* HfOsSi (P-62m): DFT-r2SCAN volume of the conventional unit cell (Z = 3) 140.3 Å³
* Fe6PtMn (P4/mmm): DFT-PBEsol (remark: doubtful) cell volume (8 atoms) 90.02 Å³
* Ir3Ca5S12 (P-62m): DFT-HSE06 cell volume V 403.9 Å³, number of formula units Z 1, volume per atom 20.20 Å³
* L21 InAu2Y: DFT (LDA) conventional cell volume (16 atoms) 316.0 Å³
* InMg16La2 (R3m): DFT-r2SCAN conventional cell volume (hexagonal axes) 1401 Å³, number of atoms in the cell 57
* SnIn2ZnP4 (I-42m): r2SCAN+rVV10 unit cell volume (16 atoms) 382.4 Å³, volume per atom 23.90 Å³
* disodium peroxide (I4_1/acd): DFT-r2SCAN unit cell volume (32 atoms) 417.0 Å³, volume per atom 13.03 Å³
* olivine-type Cd2GeO4 (Pnma): SCAN unit-cell volume 383.9 Å³, number of formula units Z 4, volume per atom 13.71 Å³